r2SCAN+D4 gives the thorium zinc hydride Th2ZnH4 [I4/mcm, tetragonal] a total magnetic moment of 0.00 μB/formula unit.
r2SCAN+rVV10 gives Ag3VTe4 [P-43m] a total magnetic moment per formula unit of 0.00 μB.
r2SCAN meta-GGA predicts that dihafnium silicide [I4/mcm, tetragonal] has a magnetic moment of 0.00 μB per formula unit.
r2SCAN+rVV10 predicts that the magnesium aluminum telluride Mg4Al6Te13 [I-43m, cubic] has a total spin moment of 0.00 μB per formula unit.
r2SCAN meta-GGA predicts that the zirconium telluride Zr10Te11 [R3m, rhombohedral] has a total spin moment of 0.00 μB per formula unit.
DFT (PBE) predicts that CsIrSn4 [I4/mcm] has a total spin moment per formula unit of 0.00 μB.
HSEsol gives CuAl2O4 [Fd-3m] (remark: in its own antiferromagnetic order) a net magnetisation of 0.00 μB per formula unit.
r2SCAN meta-GGA gives Co2NiZnGa2 [P-3m1] a net moment of 0.00 μB/formula unit.
DFT (PBE) gives the potassium silver selenide KAgSe [I41/amd, tetragonal] a total magnetic moment of 0.00 μB/formula unit.
r2SCAN+D3(BJ) predicts that S2 Se4 Te2 Ti1 V3 [P3m1, trigonal] (remark: another spin order may be lower) has a magnetic moment of 4.17 μB per formula unit.
LDA (VWN) predicts that Eu2SeTe [P4/mmm] (remark: another spin order may be lower) has a net magnetic moment of 13.9 μB per formula unit.
r2SCAN+rVV10 gives intermetallic Gd2Os [Pnma, orthorhombic] (remark: the magnetic order is undecided) a total spin moment per formula unit of 14.57 μB.
r2SCAN+rVV10 gives Bi1 Cu1 I2 S1 [P3m1, trigonal] a total spin moment of 0.00 μB/formula unit.
r2SCAN+D4 gives mercury(II) metavanadate [Cmce, orthorhombic] a magnetic moment of 0.00 μB/formula unit.
PBE0 gives calcium hafnium oxide [R3c, rhombohedral] a magnetic moment of 0.00 μB per formula unit.
DFT (PBEsol) predicts that intermetallic Ti2Pd2Sn [R-3m, rhombohedral] has a net magnetisation of 1.44 μB per formula unit.
DFT (PBE) predicts that intermetallic FeNi2Zn [Pmmm, orthorhombic] has a magnetic moment per formula unit of 3.58 μB.
r2SCAN meta-GGA gives Sc35AlSb18P18 [P3m1] a total magnetic moment of 0.00 μB/formula unit.
r2SCAN meta-GGA predicts that the calcium platinum rhodium oxide Ca2PtRhO6 [P21/m, monoclinic] (remark: the magnetic order is undecided) has a magnetic moment of 1.0 μB per formula unit.
r2SCAN+rVV10 predicts that K2 O6 Te1 Zr1 [Fm-3m, cubic] has a net magnetic moment of 0.00 μB per formula unit.
r2SCAN meta-GGA predicts that ThCr2Si2-type BaCo2As2 has a total magnetic moment of 0.00 μB/formula unit.
DFT (PBEsol) gives intermetallic Sr2EuAl [P4mm, tetragonal] (remark: another spin order may be lower) a total spin moment per formula unit of 7.29 μB.
DFT (PBEsol) predicts that manganese aluminum [Pm-3m, cubic] (remark: another spin order may be lower) has a magnetic moment per formula unit of 1.81 μB.
vdW-DF-cx predicts that intermetallic RhNi2Co3 [P4/mmm, tetragonal] (remark: another spin order may be lower) has a magnetic moment per formula unit of 7.05 μB.